Simulation summary

With Boltzmann equation in r2SCAN+U+rVV10, we obtain for VWO5 (P4/n) (remark: without scattering by spins) a lowest directional κL at room temperature (vdW-corrected r²SCAN+U) of 2.51 W/(m·K), a r2SCAN+U+vdW anisotropy of κ_lat at room temperature (max/min over directions) of 2.62 and an orientation-averaged phonon thermal conductivity at room temperature calculated with vdW-corrected r²SCAN+U of 5.22 W/(m·K).